Calculated properties

1. AuFe$_{2}$Mn in No. 129: r2SCAN density 10.63 g/cm3, energy above the convex hull of competing phases 134 meV/atom, cohesive energy 4.03 eV/atom, electronic density of states at the Fermi level N(E$_{F}$) 0.44 per eV per atom
2. Pb$_{7}$GeS$_{8}$ in No. 198: r²SCAN+rVV10 density 7.19 g/cm3, energy above the convex hull of competing phases 30 meV/atom, cohesive energy 3.75 eV/atom
3. Bi$_{2}$Rb$_{3}$Br$_{9}$ in No. 1: r2SCAN density 3.91 g/cm3, energy above the convex hull of competing phases 25 meV/atom, cohesive energy 2.70 eV/atom; vs experimental value: Bi2Rb3Br9 (phase not stated): density = 4.51 g/cm³ (single crystal)
4. Sc$_{2}$RbCsI$_{6}$ in No. 194: r²SCAN+rVV10 density 4.49 g/cm3, energy above the convex hull of competing phases 41 meV/atom, cohesive energy 3.34 eV/atom
5. lithium aluminum iodide in No. 82: r²SCAN+rVV10 density 3.91 g/cm3, energy above the convex hull of competing phases 6 meV/atom, cohesive energy 2.84 eV/atom
6. Sr3Os2Tc2O12 in Cm: r2SCAN density 7.17 g/cm3, cohesive energy 5.62 eV/atom, electronic density of states at the Fermi level N(E$_{F}$) 0.045 per eV per atom
7. Pt$_{8}$Rh$_{8}$Sc$_{6}$Si$_{7}$ in No. 225: r2SCAN density 10.79 g/cm3, energy above the convex hull of competing phases 113 meV/atom, cohesive energy 6.05 eV/atom, electronic density of states at the Fermi level N(E$_{F}$) 0.47 per eV per atom
8. ScU$_{2}$B$_{6}$C$_{3}$ in No. 191: r2SCAN density 8.16 g/cm3, energy above the convex hull of competing phases -38 meV/atom, cohesive energy 6.84 eV/atom, electronic density of states at the Fermi level N(E$_{F}$) 0.42 per eV per atom
9. TiMgCs$_{2}$Se$_{4}$ in No. 70: PBE density 3.59 g/cm3, energy above the convex hull of competing phases -21 meV/atom, cohesive energy 3.64 eV/atom
10. RuTc$_{3}$ in No. 221: r2SCAN density 11.65 g/cm3, energy above the convex hull of competing phases 97 meV/atom, cohesive energy 6.22 eV/atom, electronic density of states at the Fermi level N(E$_{F}$) 0.96 per eV per atom
11. iron monoaluminide in No. 123: r2SCAN density 5.45 g/cm3, energy above the convex hull of competing phases 41 meV/atom, cohesive energy 4.33 eV/atom, electronic density of states at the Fermi level N(E$_{F}$) 0.50 per eV per atom; vs experimental value: FeAl (Pm-3m): density = 5.56 g/cm³
12. ScSr$_{2}$KSe$_{4}$ in No. 12: r2SCAN density 4.26 g/cm3, energy above the convex hull of competing phases 98 meV/atom, cohesive energy 4.35 eV/atom
13. LiScS2 in P3m1: r2SCAN density 2.46 g/cm3, energy above the convex hull of competing phases 32 meV/atom, cohesive energy 4.87 eV/atom
14. FeCuCl$_{6}$ in No. 10: r²SCAN+U density 2.89 g/cm3, energy above the convex hull of competing phases 22 meV/atom
15. VNaO$_{2}$F$_{2}$ in No. 4: r2SCAN density 3.15 g/cm3, cohesive energy 5.02 eV/atom
16. Nb$_{2}$CuLiSe$_{4}$ in No. 58: r²SCAN+rVV10 density 6.74 g/cm3, energy above the convex hull of competing phases 83 meV/atom, cohesive energy 4.70 eV/atom
17. WMnCo$_{2}$O$_{6}$ in No. 146: r²SCAN+U density 6.84 g/cm3
18. δ-aluminum oxide hydroxide in No. 31: PBE density 3.42 g/cm3, energy above the convex hull of competing phases 35 meV/atom, cohesive energy 5.23 eV/atom; vs experimental value: density = 3.533 g/cm³ (δ)
19. Cr$_{3}$TeIBr$_{6}$ in No. 156: r²SCAN+rVV10 density 4.79 g/cm3, energy above the convex hull of competing phases 16 meV/atom, cohesive energy 3.11 eV/atom
20. GeHSeF in No. 4: r2SCAN density 3.80 g/cm3, energy above the convex hull of competing phases 51 meV/atom, cohesive energy 3.30 eV/atom
21. CaMgTi2N4 in R-3m: r2SCAN density 4.22 g/cm3, cohesive energy 5.61 eV/atom
22. SnTi$_{5}$S$_{4}$ in No. 187: PBE density 5.07 g/cm3, cohesive energy 5.42 eV/atom, electronic density of states at the Fermi level N(E$_{F}$) 0.36 per eV per atom
23. Na$_{2}$SiP$_{2}$ in No. 72: r²SCAN+rVV10 density 2.11 g/cm3, energy above the convex hull of competing phases -43 meV/atom, cohesive energy 3.35 eV/atom
24. Al$_{5}$MoBC$_{3}$ in No. 156, non-spin-polarized: r2SCAN density 3.91 g/cm3, cohesive energy 5.32 eV/atom, electronic density of states at the Fermi level N(E$_{F}$) 0.24 per eV per atom